PBEsol gives monoclinic PbSnLi₂Se₃ (Cm) a unit-cell volume (Z = 2) of 334.4 Å³. r2SCAN predicts that Zr4Hg2C3 (P-3m1) has a unit-cell volume (9 atoms) of 146.5 Å³. r2SCAN+rVV10 predicts that trigonal TiSnS₂Se₂ (P3m1) has a unit-cell volume (Z = 2) of 275.5 Å³. r2SCAN+U predicts that tetragonal CrTbO₄ (I4₁/a) has a unit-cell volume (24 atoms) of 283.7 Å³. r2SCAN+D4 predicts that orthorhombic GeSe (Pca2₁) has a unit-cell volume (Z = 4) of 190.3 Å³. PET-OMAD-S (machine-learned potential) predicts that tetragonal AlLiTe₂ (I4̄2d) has a unit-cell volume (16 atoms) of 470.9 Å³. r2SCAN gives tetragonal Au₂SrP₂ (I4/mmm) a unit-cell volume (10 atoms) of 200.6 Å³. PET-OMat-S (machine-learned potential) gives tetragonal GaAuCs₂I₆ (P4/mmm) a unit-cell volume (10 atoms) of 406.3 Å³ and a volume per atom of 40.63 Å³. r2SCAN+SOC gives Ta8Ga (I4/mmm) a unit-cell volume (18 atoms) of 319.1 Å³. MACE-MPA-0 (machine-learned potential) predicts that tetragonal YSc₂ (I4/mmm) has a unit-cell volume of 163.1 Å³, a number of formula units Z of 2 and a volume per atom of 27.18 Å³. r2SCAN+U predicts that double perovskite ReCoCa₂O₆ has a unit-cell volume (Z = 2) of 231.0 Å³. MACE-MPA-0 (machine-learned potential) gives Co4PdNi (P-6m2) a unit-cell volume (6 atoms) of 70.65 Å³ and a volume per atom of 11.78 Å³.